Simulation summary

Compound & Space group & Functional & Average bond length from Ga to its 5 closest atoms [Å] & Average bond length from Al to its 5 closest atoms [Å] \\
\hline
Cd3AlGaSnO8 & Cm, monoclinic & DFT-PBE & 1.982 & 1.921 \\